DFT results

At the PBEsol level, orthorhombic SRO shows a unit cell volume of 237.3 Å³ and a number of formula units Z of 4.

At the BEEF-vdW level, Nb3Co4Ge4 in Immm, orthorhombic shows a volume of the unit cell of 311.0 Å³ and a number of formula units Z of 2.

According to HSE06, CoAuSn4 in P4/mmm, tetragonal has a cell volume (6 atoms) of 131.8 Å³.

At the r²SCAN+rVV10 level, CsSnTe2 in C2/m shows a unit-cell volume of 1369 Å³, a number of formula units Z of 8 and a volume per atom of 42.79 Å³.

According to r²SCAN, YVO3 in Pnma, orthorhombic has a unit cell volume (Z = 4) of 224.4 Å³.

According to rev-vdW-DF2, SnBeS2 in P4mm, tetragonal has a unit-cell volume of 82.38 Å³, a number of formula units Z of 1 and a volume per atom of 20.59 Å³.

At the LDA level, iron disilicide in Cmce, orthorhombic shows a unit cell volume (Z = 16) of 571.7 Å³.

According to r²SCAN, MgAu3 in I4/mmm, tetragonal has a unit-cell volume of 276.3 Å³, a number of formula units Z of 4 and a volume per atom of 17.27 Å³.